According to HSE06 hybrid DFT, CdInSbSe in R3m has a calculated VBM–CBM gap of 0.41 eV.
At the HSEsol level, CsKCu₂C₄ (cesium potassium copper carbide) in P4/mmm (+1.5% biaxial strain in the (001) plane, other dimensions held) shows a calculated VBM–CBM gap of 3.04 eV.